At the the Boltzmann equation for a metal (r²SCAN, scaled by Ziman's formula, with PBEsol's spin-orbit correction) level, SnZr2 [No. 194] (spin-orbit: if heavy) shows a phonon-limited resistivity at 77 K from the Ziman formula (r2SCAN, including any spin-orbit correction) of 8.07 μΩ cm.
At the the Boltzmann equation for a metal (r²SCAN, scaled by Ziman's formula, with PBEsol's spin-orbit correction) level, PbTl [No. 123] (spin-orbit: if heavy) shows a phonon-limited resistivity at 77 K from the Ziman formula (r2SCAN, including any spin-orbit correction) of 10.01 μΩ cm.
At the the Boltzmann equation for a metal (r²SCAN, scaled by Ziman's formula, with PBEsol's spin-orbit correction) level, AuTiW [No. 129] (spin-orbit: if heavy) shows a phonon-limited resistivity at 77 K from the Ziman formula (r2SCAN, including any spin-orbit correction) of 2.96 μΩ cm.
At the the Boltzmann equation for a metal (r²SCAN, scaled by Ziman's formula, with PBEsol's spin-orbit correction) level, AlHf2Si2 [No. 71] shows a phonon-limited resistivity at 77 K from the Ziman formula (r2SCAN, including any spin-orbit correction) of 3.55 μΩ cm.
At the the Boltzmann equation for a metal (r²SCAN, scaled by Ziman's formula, with PBEsol's spin-orbit correction) level, CuPb3Zr5 [No. 193] shows a phonon-limited resistivity at 77 K from the Ziman formula (r2SCAN, including any spin-orbit correction) of 18.14 μΩ cm.